First-principles data

SrFe2As2 (Sr-122) [I4/mmm]
functional: r2SCAN
density ρ: 5.80 g/cc
E_compound − E_competing phases: -77 meV per atom
E_coh: 4.02 eV per atom
DOS at the Fermi level: 0.08 per eV per atom
expt.: density 6.098 g/cm³ (ThCr2Si2 type, single crystal, 250 K, single-crystal x-ray diffraction)

NaMgAlF6 [R3]
functional: r2SCAN
density ρ: 3.02 g/cc
E_compound − E_competing phases: 11 meV per atom
E_coh: 4.97 eV per atom

BaSr3 [Fm-3m]
functional: r2SCAN
density ρ: 2.87 g/cc
E_compound − E_competing phases: 16 meV per atom
DOS at the Fermi level: 1.24 per eV per atom

HgICl [Cm]
functional: rev-vdW-DF2
density ρ: 5.78 g/cc

Zr6TcSb2 [P-62m]
functional: r2SCAN
density ρ: 7.51 g/cc
E_compound − E_competing phases: 10 meV per atom
E_coh: 5.64 eV per atom
DOS at the Fermi level: 0.87 per eV per atom

CuPt3O4 [Pmmm]
functional: r2SCAN
density ρ: 11.91 g/cc
E_compound − E_competing phases: 87 meV per atom
E_coh: 4.54 eV per atom
DOS at the Fermi level: 0.30 per eV per atom

Pt3Ga2Al4 [P4/mbm]
functional: r2SCAN
density ρ: 9.09 g/cc
E_compound − E_competing phases: 48 meV per atom
E_coh: 4.95 eV per atom
DOS at the Fermi level: 0.37 per eV per atom

Ga2TeS2 [I41md]
functional: r²SCAN+rVV10
density ρ: 4.33 g/cc
E_compound − E_competing phases: -18 meV per atom
E_coh: 3.61 eV per atom

NiSnO3 (nickel stannate) [R-3]
functional: r2SCAN
density ρ: 6.75 g/cc
E_compound − E_competing phases: 62 meV per atom
E_coh: 4.81 eV per atom

UO2(SeO3) (uranyl selenite) [P21/m]
functional: PBE
density ρ: 5.54 g/cc
E_compound − E_competing phases: 6 meV per atom
E_coh: 5.57 eV per atom

Mg2Ni2In [P4/mbm]
functional: r2SCAN
density ρ: 5.69 g/cc
E_coh: 3.15 eV per atom
DOS at the Fermi level: 0.49 per eV per atom

BiVO4 (bismuth vanadate) [Cmcm]
functional: PBE
density ρ: 7.33 g/cc
E_compound − E_competing phases: 180 meV per atom
E_coh: 5.20 eV per atom
DOS at the Fermi level: 0.04 per eV per atom
expt.: BiVO4 (pucherite, Pbcn): density 6.63 g/cm³ (calculated from unit cell, X-ray)

LiMg2Pt3Sb3 [P3m1]
functional: r2SCAN
density ρ: 9.13 g/cc
E_coh: 4.04 eV per atom
DOS at the Fermi level: 0.41 per eV per atom

Nb2O4BrF [Cm]
functional: r²SCAN+D4
density ρ: 4.55 g/cc

KBiF6 [P42/mcm]
functional: r2SCAN
density ρ: 4.28 g/cc
E_compound − E_competing phases: 5 meV per atom
E_coh: 3.43 eV per atom

ZrSn2S6 [P21/m]
functional: r2SCAN
density ρ: 3.94 g/cc
E_compound − E_competing phases: 18 meV per atom
E_coh: 4.23 eV per atom